Calculated properties

formula, symmetry, functional, result
Os4GeSi3, "R3, no. 146", DFT (LDA), unit cell volume (hexagonal axes) 321.9 Å³; number of formula units Z 3
AgBiSn2Se4, R3m, HSEsol, "unit cell volume (hexagonal axes, 24 atoms) 607.7 Å³; volume per atom 25.32 Å³"
LiPdGa2, "Fm-3m, no. 225", MS2, unit cell volume 225.0 Å³; number of formula units Z 4
Zr2TiB6, "Pbam, no. 55", DFT-r2SCAN, unit cell volume 357.8 Å³; number of formula units Z 4
NbNi2Zn, "P4/mmm, no. 123", DFT-r2SCAN, unit cell volume 51.24 Å³; number of formula units Z 1; volume per atom 12.81 Å³
YGe2TaO6, Fm-3m, DFT (LDA), unit cell volume (Z = 4) 547.3 Å³; volume per atom 13.68 Å³
ScCu2NiB, "P4/mmm, no. 123", SevenNet-0 (machine-learned potential), unit cell volume 64.22 Å³; number of atoms in the cell 5
inverse perovskite La3InN, -, DFT-r2SCAN, unit cell volume 135.8 Å³; number of atoms in the cell 5; volume per atom 27.16 Å³
Ba5Ga, "P4/mmm, no. 123", optPBE-vdW, unit cell volume (6 atoms) 311.9 Å³; volume per atom 51.98 Å³
Li4TiS4, I-42m, MACE-MPA-0 (machine-learned potential), unit cell volume 382.7 Å³; number of atoms in the cell 18
orthorhombic lithium thiogallate, -, r2SCANh, unit cell volume (Z = 4) 320.5 Å³
Zn3In2S6, "P3m1, no. 156", r2SCAN+D4, unit cell volume (11 atoms) 234.5 Å³
HoRh4B4, "P42/nmc, no. 137", DFT-r2SCAN, unit cell volume (Z = 2) 208.1 Å³; volume per atom 11.56 Å³
MgPt5P, "P4/mmm, no. 123", DFT-PBEsol, unit cell volume (Z = 1) 105.0 Å³
Ca2CrO4, "Pbca, no. 61", r2SCAN+U, unit cell volume (Z = 4) 329.3 Å³
Pt3Ge2, Cmcm, SevenNet-0 (machine-learned potential), unit cell volume 332.6 Å³; number of formula units Z 4
NiPd5In2, "Cmmm, no. 65", DFT-r2SCAN, unit cell volume (Z = 2) 248.3 Å³
PdPt3Ge2, "Pmc21, no. 26", optB88-vdW, unit cell volume 194.2 Å³; number of formula units Z 2; volume per atom 16.18 Å³
Zn5S2Se3, "Imm2, no. 44", Stillinger-Weber (force field), unit cell volume 434.1 Å³; number of atoms in the cell 20
TiWN2, "Pmmn, no. 59", DFT-PBEsol, unit cell volume (8 atoms) 76.50 Å³
rubidium tellurite (Rb2TeO3), "P321, no. 150", DFT-r2SCAN, unit cell volume (Z = 2) 275.7 Å³
MgZrPd2, "Cmcm, no. 63", DFT-HSE06, unit cell volume 285.4 Å³; number of formula units Z 4
SrPd2AsP3, "Imm2, no. 44", DFT-PBEsol, unit cell volume 277.9 Å³; number of formula units Z 2
La4PtO5, "P-3m1, no. 164", DFT-PBE, unit cell volume (Z = 1) 184.5 Å³